Calculations on Li8Pb2Bi (space group R-3m) with DFT (r2SCAN) yield a volume of the conventional unit cell (hexagonal axes) of 626.3 Å³, a number of atoms in the cell of 33 and a volume per atom of 18.98 Å³.